With r2SCAN+U, we obtain for MoNbSnO₆ (P4₂nm) an energy separation to the next valence band of the same spin of 0.18 eV.
With r²SCAN, we obtain for ZrCu₂F₈ (I222) an energy separation to the next valence band of the same spin of 0.00 eV.
Calculations on Fe₂TlBr₈ (C2/m) with r2SCAN+U+rVV10 yield an energy separation to the next valence band of the same spin of 0.69 eV.
With r²SCAN, we obtain for Ir₃AcBa₄O₁₂ (C2/m) an energy separation to the next valence band of the same spin of 0.08 eV.
Calculations on CuAg₂Na₂Cl₆ (C2/m) with r²SCAN yield an energy separation to the next valence band of the same spin of 0.15 eV.
Calculations on Li2CuPdO4 (P2/m) with r²SCAN yield an energy separation to the next valence band of the same spin of 0.06 eV.
Calculations on NpK₂GeTe₄ (P2/m) with r2SCAN+rVV10 yield an energy separation to the next valence band of the same spin of 0.02 eV.
With r2SCAN+U, we obtain for MnTe₆O₁₃ (R-3) an energy separation to the next valence band of the same spin of 0.00 eV.
With r²SCAN, we obtain for cobalt carbodiimide (P6₃/mmc) an energy separation to the next valence band of the same spin of 0.33 eV.
With r2SCAN+U+rVV10, we obtain for VRhRbCl₆ (P312) an energy separation to the next valence band of the same spin of 0.00 eV and a depth of the opposite-spin valence-band top below the VBM of 1.17 eV.